Simulation summary

When wurtzite cadmium sulfide is calculated with PET-OMat-S+D3(BJ) (machine-learned potential), the unit-cell volume (Z = 2) is 100.9 Å³. We ran GGA-PBEsol on D0a Ni3Mo and found that its unit-cell volume is 91.39 Å³ and its number of atoms in the cell is 8. When AgCdGa6Te10 (silver cadmium gallium telluride) (C2, no. 5) is calculated with r²SCAN+rVV10, the unit-cell volume is 2200 Å³, the number of atoms in the cell is 72 and the volume per atom is 30.56 Å³. We ran SevenNet-0 (machine-learned potential) on Mg2YNbO6 (R3) and found that its unit-cell volume (hexagonal axes, Z = 3) is 362.9 Å³ and its volume per atom is 12.10 Å³. We ran r²SCAN+rVV10 on K4Br3Cl (Cmmm, no. 65) and found that its unit-cell volume is 540.8 Å³, its number of formula units Z is 2 and its volume per atom is 33.80 Å³. When the Sr-Pt-Al compound SrPt3Al2 (P6/mmm, no. 191) is calculated with PET-OMat-S (machine-learned potential), the unit-cell volume is 111.3 Å³ and the number of formula units Z is 1. We ran SG4 on BaLa2ZnS5 (I4/mcm) and found that its unit-cell volume (Z = 4) is 832.8 Å³ and its volume per atom is 23.13 Å³. We ran CHGNet 0.3.0+D3(BJ) (machine-learned potential) on Sn2S3Se (P-1) and found that its unit-cell volume is 276.3 Å³ and its number of formula units Z is 2.